- LiSr2(CN2)I3 (Fd-3m, No. 227): r2SCAN stiffness matrix element C11 64.3 GPa, stiffness matrix element C12 23.0 GPa, stiffness matrix element C44 14.0 GPa
- TaAlGe (F222, No. 22): r2SCAN average volume per atom 16 Å^3/atom
- Pt3CuAg2 (P-3m1, No. 164): r2SCAN average Bader volume per Pt atom 17.1 Å3, average Bader volume per Cu atom 10.8 Å3, average Bader volume per Ag atom 14.6 Å3
- Na3Ac2USe6 (C2/m): r²SCAN+rVV10 magnetization M 0.2 μB per atom
- LiPdGaO4 (Imma, No. 74): r²SCAN shifted to the HSE06 gap long-wavelength refractive index 2.25, ion-clamped dielectric constant 5.07, n(589 nm) 2.36, optical anisotropy Δn in the long-wavelength limit 0.174, birefringence at 589 nm 0.197, Abbe number 16
- PdSnS (Pca21, No. 29), mobile electrons: r²SCAN with spin–orbit coupling (remark: The undoped crystal's own electrons and holes change the coefficient by 10 μV/K or more up to 10¹⁸ per cm³ at 300 K, up to 10¹⁹ at 600 K and up to 10²⁰ at 900 K, and the second set's often at heavier doping and lower temperature too. Those values hang on the gap, and on giving electrons and holes the same relaxation time. r2SCAN usually makes a gap too narrow. HSE06 gives these bands a gap of 0.33 eV) maximum power factor per unit relaxation time (PF/τ) for Seebeck magnitudes ≥ 100 μV/K at 300 K 10 ×10¹⁰ W/(m K² s)
- Ga4As3P (P-43m), interstitial H: r²SCAN with HSE06 band edges charge-state transition level (+1/−1) referenced to the VBM 1.03 eV, charge-state transition level (+1/−1) under the CBM 0.64 eV
- Ba2CaYTe4 (P2/m, No. 10): r²SCAN+rVV10 free-carrier plasma energy without interband screening 2.95 eV, minimum unscreened plasma energy over polarizations 2.80 eV, energy of the lowest plasmon mode 1.19 eV, width of the transparency window above the plasmon 1.56 eV, solar absorptance at zero transmittance 74 %, VLT (10 nm film) 89 %